First-principles data

compound	symmetry	theory	result
CuSn2 intermetallic	Pnma, #62	PBEsol	unit cell volume (Z = 4) 250.6 Å³
gold gallium aluminum nitride Au10Ga2Al33N35	P3m1, #156	r²SCAN	unit cell volume (80 atoms) 913.6 Å³
ZrPtSi2	Cmcm	HSE06	unit cell volume 260.4 Å³; number of formula units Z 4
BaMgSbH	P4/nmm, #129	PBEsol	unit cell volume 195.0 Å³; number of formula units Z 2
Hg4TeSeS2	Cm	Stillinger-Weber (force field)	unit cell volume 444.7 Å³; number of atoms in the cell 16
ZnGaPS	R3m, #160	PET-OMAD-S (machine-learned potential)	unit cell volume (hexagonal axes, Z = 3) 236.8 Å³; volume per atom 19.73 Å³
RbPdI2Br6	P1, #1	r²SCAN+rVV10	unit cell volume 364.2 Å³; number of atoms in the cell 10
nevskite (BiSe)	-	vdW-DF-C09	unit cell volume (Z = 6) 356.0 Å³
Ba2ZrSnO6	P4/mmm	PBEsol	unit cell volume (10 atoms) 143.1 Å³
BaLaY4O8	P21/m	r²SCAN	unit cell volume 422.5 Å³; number of atoms in the cell 28
Ti2GeO	R3m, #160	r²SCAN	unit cell volume (hexagonal axes) 152.6 Å³; number of formula units Z 3
Ta4Rh intermetallic	I4/m, #87	PET-OMat-S (machine-learned potential)	unit cell volume (10 atoms) 173.7 Å³